DFT results

- Ca-Zn compound Ca₅Zn₂ in C2/c, #15: r2SCAN formation energy -0.14 eV per atom
- Sr-Mg-Zn-Ga compound SrMg₂Zn₂Ga₂ in R3̄m, #166: AM05 (remark: doubtful: it includes the strain energy of another functional's geometry) formation energy -0.28 eV per atom
- ZrAuGa in F-43m: LDA formation energy -0.65 eV per atom
- indium gallium aluminum arsenide In₂Ga₂AlAs₅ in I4̄m2, #119: HSE06 formation energy -0.44 eV per atom
- copper bromide CuBr₂ in C2/m, #12: r2SCAN+U+rVV10 formation energy -0.45 eV per atom; vs experiment: formation enthalpy = -33.8 kcal/mol, or -0.489 eV/atom (298 K)
- iron oxide FeO₃ in Im3̄, #204: r2SCAN formation energy -0.59 eV per atom
- titanium ruthenium arsenide TiRuAs in P6̄2m, #189: r2SCAN formation energy -0.77 eV per atom
- platinum boride Pt₂B in P6₃/mmc, #194: PET-OMat (a learned potential that was trained on PBE), at its own relaxed structure and not DFT's formation energy -0.19 eV per atom
- GaGeTe in R3̄m, #166: HSE06+D3 formation energy -0.27 eV per atom
- ScTaSi₂O₈ in I4̄m2, #119: r2SCAN formation energy -3.22 eV per atom
- V2Te3 in R-3c: r2SCAN formation energy -0.55 eV per atom
- Fe-Co-Ni compound FeCo₄Ni₄ in I4/mmm, #139: r2SCAN formation energy -0.02 eV per atom
- Pb₂SbI in R3̄m, #166: r2SCAN+rVV10 formation energy -0.33 eV per atom
- MnRu5Ga4 in P4/mmm: BEEF-vdW formation energy -0.25 eV per atom
- La-Y-In compound La₃YIn in Cmcm, #63: r2SCAN formation energy -0.25 eV per atom
- Fe-Ru-Ir compound FeRuIr₄ in Pmmm, #47: r2SCAN formation energy -0.04 eV per atom
- HfLi₂AgAuHg in Pc, #7, periodic 2/2 multilayer: HSE06 formation energy -0.17 eV per atom
- Y-Co-Al compound Y₇Co₆Al₇ in P4/mbm, #127: r2SCAN formation energy -0.40 eV per atom
- Ca-Pt-In compound Ca₃Pt₂In in Immm, #71: r2SCAN formation energy -0.80 eV per atom
- HfO2 in P-31m: r2SCAN+U formation energy -3.76 eV per atom; vs experiment: HfO2 (phase not stated): formation enthalpy = -271 kcal/mol (298 K)
- strontium cadmium yttrium telluride SrCd₂YTe₄ in Imma, #74, Imma-ordered, unlike-pair fraction 46%: r2SCAN formation energy -1.07 eV per atom
- Sc-Pd-Ag compound Sc₄Pd₃Ag in P4/mmm, #123: r2SCAN formation energy -0.75 eV per atom
- Mg-Hf-Rh-Zn compound MgHfRh₄Zn₂ in P4/mmm, #123: MS-PBEl (remark: doubtful: it includes the strain energy of another functional's geometry) formation energy -0.68 eV per atom
- Au₂GeMoO₆ in P1̄, #2: r2SCAN formation energy -1.32 eV per atom
- Sn₂Sb₂Se₅ in Cm, #8: PBEsol+D3(BJ) formation energy -0.32 eV per atom; vs experiment: Sn2Sb2Se5 (phase not stated): formation enthalpy = -338.6 kJ/mol (298 K, EMF)
- calcium ruthenium gallium carbide CaRu₂GaC in Cmcm, #63: r2SCAN formation energy -0.28 eV per atom
- Mn₂As₂O₇ in C2/m, #12, ferromagnetic: PBEsol formation energy -1.25 eV per atom
- Nb₃Se₃S in P6₃/m, #176, random solid solution: r2SCAN formation energy -1.09 eV per atom
- CuGePTe in R3m: PBEsol formation energy 0.00 eV per atom
- Zr-Cu-Zn compound ZrCu₂Zn₉ in I4₁/amd, #141: r2SCAN formation energy -0.18 eV per atom
- Ce-Cd-In compound CeCdIn in P3̄m1, #164: r2SCAN formation energy -0.51 eV per atom
- strontium sodium gold oxide Sr₂NaAuO₄ in P4/mmm, #123: LDA formation energy -2.27 eV per atom